Simulation summary

Compound & Symmetry & Case & Method & Hole mass (harmonic mean over directions) [m_e] & Energy relative to the unstrained cell [meV/atom] & Mean in-plane stress, positive in tension [GPa] \\
\hline
orthorhombic Mg$_{2}$Pb$_{3}$S$_{3}$Se$_{2}$ & No. 44 & +2% (001) biaxial strain, out-of-plane dimension fixed & r²SCAN & 0.285 & 7.651 & 2.459 \\